Calculated properties

Sr2Fe2As3P (space group Pm); r2SCAN; D_calc: 5.17 g/cm³; cohesive energy per atom: 3.90 eV atom⁻¹
3C-SiC (space group F-43m), Al_Si center, in the growth that favours it most; r2SCAN with HSE06 band edges; defect formation energy at the valence band maximum (q = 0): 2.05 eV; defect formation energy at the valence band maximum (q = -1): 2.23 eV
Cs2Sn2ICl5 (space group Amm2); HSE06 with spin-orbit coupling; difference between the minimum direct gap and the fundamental gap (HSE06+SOC): 0.01 eV
Al2AmSe4 (space group Cccm); r2SCAN+rVV10; cohesive energy per atom: 4.33 eV atom⁻¹; D_calc: 5.68 g/cm³; formation energy with SOC: -1.306 eV atom⁻¹
MnPd3Cu3 (space group P6_3/m); r2SCAN; plasma energy ħω_p: 4.06 eV; RMS Fermi velocity: 5.44 ×10⁵ m/s; resistivity–mean free path product (ρλ): 17.7 ×10⁻¹⁶ Ω m²; minimum plasma frequency: 4.03 eV; plasma frequency along the direction where it is highest: 4.12 eV; electrical resistivity times electron mean free path (ρ·λ) for transport along the best axis: 17.4 ×10⁻¹⁶ Ω m²
MnAs2O6 (space group P-31m), at 300 K; r2SCAN+U; median mean free path of heat carriers: 34 nm; median v_g of heat-carrying phonons: 3.6 km/s; median lifetime of the phonons responsible for heat conduction: 10 ps
Rb3Tl2I5 (space group C2/m), I_i center; r2SCAN+rVV10 with HSE06 band edges; zero-phonon line (ZPL) for electron capture at q = 0: 1.90 eV; structural relaxation energy after a defect of charge 0 captures an electron: 0.88 eV; average phonon energy ⟨ħω⟩ for electron trapping at a defect of charge 0: 12 meV; classical barrier for electron capture by multiphonon emission at a center of charge 0: 0.30 eV; photoluminescence peak energy for radiative recombination of a conduction-band electron with the defect in charge state 0: 1.03 eV; free-to-bound emission linewidth at room temperature (electron capture in charge state 0): 0.51 eV
YbYGe2O7 (space group C2); r2SCAN; density-of-states mass of conduction electrons: 13 m0; N_c at room temperature: 1.2e+21 cm⁻³; energy offset of the next same-spin conduction band: 3.02 eV; separation between the spin-up and spin-down conduction band minima: 3.11 eV; effective mass of a hole (m*_h): 44 m0; effective hole mass for density of states calculations: 18 m0
KHC2O4 (space group P2_1/c); r2SCAN+rVV10; average on-site harmonic force constant for potassium: 44 N/m; average on-site harmonic force constant for hydrogen: 161 N/m; average on-site harmonic force constant for carbon: 880 N/m; average on-site harmonic force constant for oxygen: 453 N/m
Ni2Pt3 (space group P-3m1); r2SCAN; net magnetic moment μ: 0.0 Bohr magnetons per atom
MgAg4Zn2 (space group I4/mmm); r2SCAN; V/N: 17 A^3/atom
Ti4AgZn (space group P4/mmm); TM; density of states within about 0.4 eV of the Fermi energy: 0.769 states/eV per atom
Mg8Rh2Pd (space group C2/m), (010) facet, Mg8Rh2Pd termination above Mg8Rh2Pd; r2SCAN; mean of the two principal surface stresses (tension positive): 0.9 N/m
RbTl(SO4)2 (space group R32), n-type conduction; HSE06 with spin–orbit coupling; thermoelectric power at 600 K and a carrier density of 1e+18 cm⁻³: -644 uV/K; thermoelectric power at 600 K and a carrier density of 1e+19 cm⁻³: -446 uV/K; thermoelectric power at 600 K and a carrier density of 1e+20 cm⁻³: -252 uV/K; thermoelectric power at 600 K and a carrier density of 1e+21 cm⁻³: -77 uV/K
Mg30NiVO32 (space group P4/mmm); r2SCAN+U; VB1–VB2 splitting in the spin channel of the VBM: 0.00 eV
C15 ZrZn2; PBE+D3; v_L: 5.25 km/s; shear wave velocity: 3.03 km/s; Debye temperature θ_D: 396 K [experiment: Debye temperature 327 K (cubic Laves, MgCu2 type, calorimetric, low-temperature heat capacity)]